Calculated properties

According to r2SCAN, Na2SrO2 (P-3m1) has a conventional cell volume of 75.20 Å³ and a number of formula units Z of 1.
According to r2SCAN, cubic Li₁₆CaMg₁₂ (No. 217) has a conventional cell volume (Z = 2) of 1249 Å³.
According to r2SCAN, tetragonal Ca₅RhIn₂ (No. 140) has a conventional cell volume of 956.8 Å³ and a number of formula units Z of 4.
According to r2SCAN, tetragonal CaIrSi (No. 129) has a conventional cell volume (6 atoms) of 118.0 Å³.
At the HSE06+D3 level, B4 ZnO shows a conventional cell volume of 46.68 Å³, a number of atoms in the cell of 4 and a volume per atom of 11.67 Å³.
At the HSE06 level, orthorhombic CoPt₃O₆ (No. 65) shows a conventional cell volume (Z = 2) of 220.6 Å³ and a volume per atom of 11.03 Å³.
At the r2SCAN level, trigonal LaAg₈Sn₃ (No. 156) shows a conventional cell volume of 252.4 Å³, a number of atoms in the cell of 12 and a volume per atom of 21.03 Å³.
At the PBE level, Al (Fm-3m) shows a conventional cell volume of 65.60 Å³, a number of atoms in the cell of 4 and a volume per atom of 16.40 Å³.
At the MACE-MPA-0 (machine-learned potential) level, VMo4 (C2/m) shows a conventional cell volume (Z = 2) of 153.0 Å³.
At the HSE06 level, rhombohedral LiSbS₂ (No. 148) shows a conventional cell volume (hexagonal axes, Z = 18) of 1598 Å³.
At the PBEsol level, orthorhombic K₂Mg₃PbP₄ (No. 21) shows a conventional cell volume of 513.0 Å³, a number of formula units Z of 2 and a volume per atom of 25.65 Å³.
According to PBEsol, rhombohedral Sn₂S₃Te (No. 166) has a conventional cell volume (hexagonal axes) of 917.3 Å³ and a number of formula units Z of 6.